First-principles data

Task: estimate the DFT-PBEsol result for PdNi2In [P4/mmm].
Answer: longitudinal wave speed c_L in a polycrystal 5.029 km/s, aggregate shear-wave velocity V_S 2.514 km/s and elastic-constant Debye temperature T_D 351.6 K

Q: What does SevenNet-0 (machine-learned potential) give for LiTeF6 [Fm-3m]?
A: The longitudinal wave speed c_L in a polycrystal is 4.293 km/s, the aggregate shear-wave velocity V_S is 2.366 km/s and the elastic-constant Debye temperature T_D is 307.5 K.

Task: estimate the DFT-PBEsol result for Hf3Zr3As3PN2 [Cm].
Answer: longitudinal wave speed c_L in a polycrystal 5.759 km/s, aggregate shear-wave velocity V_S 3.384 km/s and elastic-constant Debye temperature T_D 440.4 K

Task: estimate the GFN1-xTB (tight binding) result for Cu7Pb [Fm-3m].
Answer: longitudinal wave speed c_L in a polycrystal 3.366 km/s, aggregate shear-wave velocity V_S 1.473 km/s and elastic-constant Debye temperature T_D 198.4 K